Simulation summary

crystal  symmetry  system  functional  surface electron affinity χ [eV]
LaNiSb  F-43m  (111) surface, ending in half a plane of La over Sb, from the bulk band edges  r2SCAN meta-GGA  1.55